Calculated properties

When InCe$_{3}$Tl$_{4}$Se$_{8}$ (space group R$\bar{3}$m) is calculated with r2SCAN+rVV10, the sizes of spin moments (with spin-orbit coupling, Ce) is 0.95 μB.
When RhNiAcO$_{6}$ (space group P312) is calculated with r2SCAN+U, the sizes of spin moments (with spin-orbit coupling, Rh) is 0.85 μB.
We ran r2SCAN+rVV10 on Pu$_{2}$CaSrTe$_{4}$ (space group P2/m) and found that its sizes of spin moments (with spin-orbit coupling, Pu) is 5.19 μB.
When AuCuV (space group P4/nmm) is calculated with r²SCAN, the sizes of spin moments (with spin-orbit coupling, V) is 1.27 μB.
We ran r²SCAN on Cu$_{3}$Pt$_{3}$Mn$_{2}$ (space group Pmmm) and found that its sizes of spin moments (with spin-orbit coupling, Mn) is 4.02 μB.
We ran r²SCAN on Ti2Pt2Ag (space group P4/mbm) and found that its sizes of spin moments (with spin-orbit coupling, Ti) is 0.15 μB and its net spin moment (with spin-orbit coupling) is 0.35 μB per formula unit.
When Pt$_{4}$NiFe$_{3}$ (space group Pmma) is calculated with r²SCAN, the sizes of spin moments (with spin-orbit coupling, Fe) is 3.31 μB, the sizes of spin moments (with spin-orbit coupling, Ni) is 0.91 μB, the sizes of spin moments (with spin-orbit coupling, Pt) is 0.41 μB and the net spin moment (with spin-orbit coupling) is 12.00 μB per formula unit.
When RuTl$_{2}$KBr$_{6}$ (space group R$\bar{3}$) is calculated with r2SCAN+rVV10, the sizes of spin moments (with spin-orbit coupling, Ru) is 0.75 μB.
We ran r2SCAN+rVV10 on U$_{2}$MgRb$_{2}$Se$_{6}$ (space group C2/m) and found that its sizes of spin moments (with spin-orbit coupling, U) is 1.88 μB and its net spin moment (with spin-orbit coupling) is 3.78 μB per formula unit.
When PtFeTa$_{4}$ (space group P4/mcc) is calculated with r²SCAN, the sizes of spin moments (with spin-orbit coupling, Fe) is 1.39 μB and the net spin moment (with spin-orbit coupling) is 0.79 μB per formula unit.
We ran r2SCAN+U on U$_{2}$ZnBa$_{3}$O$_{9}$ (space group P$\bar{3}$m1) and found that its sizes of spin moments (with spin-orbit coupling, U) is 0.82 μB.
When Sr4Tl3Pb (space group I4/mmm) is calculated with r²SCAN, the sizes of spin moments (with spin-orbit coupling, Tl) is 0.13 μB.
We ran r2SCAN+U on W$_{2}$V$_{3}$Fe$_{3}$Li$_{4}$O$_{16}$ (space group P1) and found that its sizes of spin moments (with spin-orbit coupling, V) is 1.46 μB and its net spin moment (with spin-orbit coupling) is 1.00 μB per formula unit.
When Mn3Pt4Cu (space group Pmmm) is calculated with r²SCAN, the sizes of spin moments (with spin-orbit coupling, Mn) is 4.02 μB and the net spin moment (with spin-orbit coupling) is 4.53 μB per formula unit.
We ran r²SCAN on Ru$_{5}$MnTa$_{6}$ (space group Immm) and found that its sizes of spin moments (with spin-orbit coupling, Mn) is 1.98 μB.
When RhMn$_{3}$Te$_{8}$ (space group R$\bar{3}$m) is calculated with r2SCAN+rVV10, the sizes of spin moments (with spin-orbit coupling, Mn) is 3.56 μB, the sizes of spin moments (with spin-orbit coupling, Te) is 0.16 μB and the net spin moment (with spin-orbit coupling) is 8.94 μB per formula unit.
We ran r²SCAN on Ir$_{2}$RhNi$_{2}$ (space group C2/m) and found that its sizes of spin moments (with spin-orbit coupling, Ni) is 0.00 μB.
We ran r²SCAN on Cr$_{2}$NpSi$_{2}$C (space group P4/mmm) and found that its sizes of spin moments (with spin-orbit coupling, Np) is 3.12 μB, its sizes of spin moments (with spin-orbit coupling, Cr) is 1.56 μB, its sizes of spin moments (with spin-orbit coupling, C) is 0.23 μB and its net spin moment (with spin-orbit coupling) is 7.00 μB per formula unit.
We ran r²SCAN on Pt$_{3}$V (space group Pmmn) and found that its sizes of spin moments (with spin-orbit coupling, V) is 0.96 μB.
We ran r2SCAN+rVV10 on NpMgRb$_{2}$S$_{4}$ (space group P2/m) and found that its sizes of spin moments (with spin-orbit coupling, Np) is 2.76 μB.
We ran r2SCAN+U on AmU$_{2}$O$_{6}$ (space group P2) and found that its sizes of spin moments (with spin-orbit coupling, Am) is 5.23 μB and its net spin moment (with spin-orbit coupling) is 8.65 μB per formula unit.
When V3Te4 (space group C2/m) is calculated with r²SCAN, the sizes of spin moments (with spin-orbit coupling, V) is 2.27 μB, the sizes of spin moments (with spin-orbit coupling, Te) is 0.14 μB and the net spin moment (with spin-orbit coupling) is 7.06 μB per formula unit.
When Cm$_{2}$GeCl$_{2}$ (space group P$\bar{3}$m1) is calculated with r2SCAN+rVV10, the sizes of spin moments (with spin-orbit coupling, Cm) is 6.60 μB.
We ran r²SCAN on Np$_{2}$RhBaS$_{4}$ (space group Cmcm) and found that its sizes of spin moments (with spin-orbit coupling, Np) is 3.38 μB.